Calculated properties

Calculations on Li2MnSnSe4 (I-4) (+3% biaxial strain in the (110) plane) with r2SCAN yield a net magnetic moment of 0.00 μB/atom.

Calculations on Gd1 Nd1 O2 (R-3m, no. 166) with HSE06 yield a net magnetic moment of 2.61 μB/atom.

With PBEsol, we obtain for Pt1 S6 V1 Zr1 (P3m1, no. 156) (at the lattice parameters of HfZrPtS6) a net magnetic moment of 0.12 μB/atom.

Calculations on Ag2 F8 Ga1 Na1 (C2/m, no. 12) with r2SCAN yield a net magnetic moment of 0.00 μB/atom.

With r2SCAN, we obtain for K2 Np1 Rh2 S6 (C2/m, no. 12) a net magnetic moment of 0.00 μB/atom.

With r2SCAN+U, we obtain for Cu1 Ga1 Mg1 Mn1 O4 (I-4, no. 82) (remark: the magnetic order is undecided) a net magnetic moment of 0.00 μB/atom.

With r2SCAN+rVV10, we obtain for O8 Tc2 V1 (C2/m, no. 12) a net magnetic moment of 0.00 μB/atom.

Calculations on rhombohedral K2Sn2O3 (R-3m, no. 166) with r2SCAN yield a net magnetic moment of 0.00 μB/atom.

With r2SCAN+rVV10, we obtain for ordered Cs0.4Li0.6Br (C2/m, no. 12) a net magnetic moment of 0.00 μB/atom.

With r2SCAN, we obtain for Fe2Co (I4/mmm) a net magnetic moment of 2.48 μB/atom.

With r2SCAN, we obtain for CaLa2Ta2N6 (I4/mmm) a net magnetic moment of 0.00 μB/atom.

With r2SCAN+rVV10, we obtain for Be1 P2 (I4_1/amd, no. 141) a net magnetic moment of 0.00 μB/atom.